Computed values

Mg₃Pt₃Zn₂ (P6₃/mcm) by DFT (r2SCAN) -> mean energy for a set of vacant lattice sites 0.91 eV
Ir₃NiNp₂ (R3̄m) by DFT (r2SCAN) -> mean energy for a set of vacant lattice sites 1.86 eV
Ga₂Sb₂Sc₅ (Cmce) by DFT (r2SCAN) -> mean energy for a set of vacant lattice sites 1.90 eV
YZn₂ (Imma) by DFT (r2SCAN) -> mean energy for a set of vacant lattice sites 1.76 eV
AlGeLa₂ (Amm2) by DFT (r2SCAN) -> mean energy for a set of vacant lattice sites 1.94 eV
Ir₂Ru₃V (Cmcm) by DFT (r2SCAN) -> mean energy for a set of vacant lattice sites 2.76 eV
Nd5Ir2Pb (I4/mcm) by DFT (r2SCAN) -> mean energy for a set of vacant lattice sites 1.00 eV